According to r2SCAN, yttrium selenide (YSe) (P-6m2) has a total spin moment per formula unit of 0.87 μB. At the r²SCAN+rVV10 level, La6GeSb2 (Amm2) shows a total spin moment per formula unit of 2.01 μB. According to PBE, SbVO4 (I-4m2) (remark: not the ground state) has a total spin moment per formula unit of 1.9 μB. At the HSEsol level, Sn4SCl6 (Imm2) shows a total spin moment per formula unit of 0.00 μB. According to r2SCAN, francium gadolinium copper sulfide (Fr2Gd4Cu4S9) (C2/m) has a total spin moment per formula unit of 0.00 μB. At the r2SCAN level, Ca2MgSe2F2 (R-3m) shows a total spin moment per formula unit of 0.00 μB. According to r²SCAN+rVV10, BiGeTaO6 (C2) has a total spin moment per formula unit of 0.00 μB. According to r²SCAN+rVV10, strontium cerium silver selenide (SrCeAgSe3) (Cmcm) has a total spin moment per formula unit of 0.00 μB. At the r2SCAN level, Zn2W3O8 (P63mc) shows a total spin moment per formula unit of 0.00 μB. According to r2SCAN, strontium cadmium oxide (SrCd2O3) (Immm) has a total spin moment per formula unit of 0.00 μB. At the PBE+U level, Ba2MnAs2O8 (C2/m) shows a total spin moment per formula unit of 0.00 μB. According to SCAN, quaternary Heusler MnCoNiSn has a total spin moment per formula unit of 5.97 μB. According to r2SCAN, lithium germanide (Li5Ge2) (R-3m) has a total spin moment per formula unit of 0.00 μB. At the PBEsol+SOC level, cobalt arsenide (Co5As) (Cmmm) (remark: another spin order may be lower) shows a total spin moment per formula unit of 5.90 μB. At the r2SCAN level, strontium aluminum oxide (SrAl2O4) (C2) shows a total spin moment per formula unit of 0.00 μB. According to r2SCAN, potassium yttrium tin selenide (K3Y15Sn4Se14) (P-1) has a total spin moment per formula unit of 0.00 μB.